Calculated properties

Calculations on cubic AlBe4Fe (F-43m, cubic) with r2SCAN yield a real part of the dielectric function at 633 nm of 15 and an imaginary permittivity ε″ at 633 nm of 23. Calculations on W2SiGe (P2/m) with PET-OMAD-S (machine-learned potential) yield an E_f of 0.28 eV atom⁻¹. With r²SCAN+U, we obtain for tetragonal FeCuKO2F2 (P4/nmm, tetragonal) an average volume per atom of 12.9 Å³/atom. Calculations on Sc2GaC (P63/mmc) with r2SCAN yield an interband contribution to ε_2 at 3 eV of 7.0 and an interband contribution to ε_2 at 5 eV of 8.1.